First-principles data

crystal  symmetry  case  functional  remark  result
hexagonal NbAu2(11-20) grown on tetragonal Cu2CdGeSe4(001)  -  -  r²SCAN+rVV10  this method failed a lab check: work of separation  separation work 1.65 J/m2
wolframite-type indium niobate  -  +0.8% uniaxial strain along [100]  DFT (r2SCAN)  -  d_max from In to its first coordination shell 2.251 Å; average Poisson strain -0.317 %
Ca3Al2Sb4  Pnnm  -  r²SCAN+rVV10  -  electron occupation of the 3p subshell per aluminum atom 2.0; electron occupation of the 5s subshell per antimony atom 1.6; occupied Sb 5s band centre relative to the VBM -9.39 eV; electron occupation of the 5p subshell per antimony atom 4.3; occupied Sb 5p band centre relative to the VBM -2.42 eV
ZnGa4As4S  R3m, rhombohedral  S_{As} defect, site 3a at 0 0 0.95, in the growth that favours it most  r²SCAN with HSE06 band edges  -  E_form (EF at midgap) 0.27 eV
Sn2OBr2  C2/m  -  r²SCAN+rVV10  -  b-axis electron effective mass 0.16 mₑ; electron effective mass me* at 3° from a 1.2 mₑ; electron effective mass along a direction 3° from the reciprocal axis c* 6.3 mₑ
Zr5C4N  Immm, orthorhombic  -  PET-OMAD-S (machine-learned potential)  -  cell volume per atom 12.5 Å^3/atom
(110) Tl2Pt2O7 pyrochlore surface  -  -  r²SCAN+rVV10  -  CBM depth below vacuum (semi-local functional) 5.06 eV; surface ionisation potential from a semi-local functional 6.15 eV
SrCu2Au3  P6/mmm  -  DFT (r2SCAN)  -  cell volume per atom 19.1 Å^3/atom
Ag2CdGeS4  I-42m  -  DFT (r2SCAN)  -  high-frequency dielectric constant 6.54; ionic part of the relative permittivity 3.07; refractive index 2.56; birefringence δ 0.066; below-bandgap Fresnel reflectance 0.192; electronic polarisability 28.5 Å³ per formula unit
(001) Ge(TeO3)2 surface  P2_1/c, monoclinic  terminated by half a layer of O over half a layer of Ge, half a layer of O and O, from the bulk band edges  hybrid DFT (HSE06)  -  conduction band minimum below the vacuum level 3.17 eV
Mg4Au3Sn  R-3m, rhombohedral  -  DFT (r2SCAN)  -  nearest-neighbour bond length d(Mg–Au) 2.75 Å; nearest-neighbour bond length d(Mg–Sn) 2.95 Å
La3ScS  Pm-3m, cubic  -  DFT-PBEsol  -  vL (polycrystal) 4.165 km/s; transverse elastic wave velocity in the polycrystal 2.299 km/s; θD from the mean sound velocity 238.0 K
(0001) rhombohedral aluminum carbide surface  R-3m, rhombohedral  -  DFT (r2SCAN)  -  surface ionisation energy 4.13 eV
Sc7HfO4N4  R-3m  -  DFT (r2SCAN)  -  calculated density 5.68 g cm⁻³; energy relative to the most stable decomposition products 43 meV per atom; energy of cohesion 6.77 eV/atom; DOS at EF 0.30 per eV per atom
ScNbGe  I4/mmm, tetragonal  -  DFT (r2SCAN)  -  Sc-3d N(EF) per eV per Sc atom 0.84; Nb-4d N(EF) per eV per Nb atom 0.88; Ge-4s N(EF) per eV per Ge atom 0.010; Ge-4p N(EF) per eV per Ge atom 0.27
ordered In0.5Al0.5As  R3m, rhombohedral  holes  r²SCAN with spin–orbit coupling  -  thermopower S with 1e+18 carriers/cm³ at 300 K 375 μV K⁻¹; thermopower S with 1e+19 carriers/cm³ at 300 K 202 μV K⁻¹; thermopower S with 1e+20 carriers/cm³ at 300 K 102 μV K⁻¹; thermopower S with 1e+21 carriers/cm³ at 300 K 36 μV K⁻¹
Ga3Al5PAs7  R3m, rhombohedral  at 1.5 GPa  DFT (r2SCAN)  -  electron effective mass 0.34 mₑ
Mg2ZnP2  P3m1, trigonal  V_{P} defect, site 1a at 0 0 0.61  r²SCAN with HSE06 band edges  further charges may be stable  ε(3+/2+) − Ev 0.10 eV; Ec − ε(3+/2+) 1.55 eV; ε(2+/1+) − Ev 0.27 eV; Ec − ε(2+/1+) 1.38 eV; ε(1+/0) − Ev 1.22 eV; Ec − ε(1+/0) 0.43 eV
(100) Sc2CrB6 surface  Pbam, orthorhombic  terminated by B over half a layer of B and Sc  DFT (r2SCAN)  -  mean tensile surface stress (τ11 + τ22)/2 0.9 N/m
2H-TaS2  P63/mmc  Bi substituting for Ta, 12.5% Bi  r²SCAN+D3(BJ)  doubtful: the cells may differ in a second way, such as a distortion that only some of them made, so their differences needn't come from the stated change  density of states N(E) averaged over approximately EF ± 0.4 eV 0.450 states/eV per atom
Ti4Mo3Cu  Pmmm, orthorhombic  -  r²SCAN+rVV10  -  cell volume per atom 15.2 Å^3/atom
Ba2Cm(BO3)2Cl  P2_1/m, monoclinic  -  DFT (r2SCAN)  -  highest spin moment in any atom-centred sphere 6.39 Bohr magnetons
Sc2InAlN4  R-3m  +0.75% biaxial strain in the (0001) plane  rMS-RPBEl  -  cell volume per atom 11.3 Å^3/atom
CaC12  P6/mmm  -  r²SCAN+rVV10  -  imaginary part of the dielectric constant due to interband transitions at 3 eV 2.1; imaginary part of the dielectric constant due to interband transitions at 5 eV 2.9
Sc4GeSiN2  P-6m2  -  DFT (r2SCAN)  -  nearest-neighbour bond length d(Sc–N) 2.22 Å; nearest-neighbour bond length d(Sc–Si) 2.82 Å; nearest-neighbour bond length d(Sc–Ge) 2.86 Å
La2Pt6ZnP  Pmmn, orthorhombic  -  DFT (r2SCAN)  -  ⟨V_Bader⟩(La) 20.7 Å^3; ⟨V_Bader⟩(Pt) 21.6 Å^3; ⟨V_Bader⟩(Zn) 13.0 Å^3; ⟨V_Bader⟩(P) 13.2 Å^3
LiMgGa4  P-6m2, hexagonal  -  DFT (r2SCAN)  -  perceptual lightness L* 83; CIE a* -7; b* (CIELAB color) -3; chroma C* 8
Ge2Bi2S5  P-3m1  -  HLE16  doubtful  directional harmonic mean hole mass ⟨1/mh*⟩⁻¹ 0.612 mₑ
Sc7InO12  Pm  -  vdW-DF2  doubtful: the cell and its end members may not have kept one structure  enthalpy of mixing ΔH_mix from the Pnma end members Sc2O3 and In2O3 9.569 meV per atom
amorphous Ge9As19S72  -  -  DFT (r2SCAN)  a learned potential made the glass  static dielectric constant ε0 6.624
SrSi7N10  Pc  at 300 K  DFT (r2SCAN)  -  lattice thermal conductivity κL of an individual 100 nm crystallite along the a axis 3.2 W m-1 K-1; κL along b in a single 100 nm grain 3.2 W m-1 K-1; c-axis κph within one 100 nm crystallite 4.2 W m-1 K-1
sodium lutetium sulfide  R-3m, rhombohedral  Na_{i} defect, in the growth that favours it most  r²SCAN with HSE06 band edges  -  formation energy (charge +1, Fermi level at VBM) -1.34 eV; formation energy (charge 0, Fermi level at VBM) 1.89 eV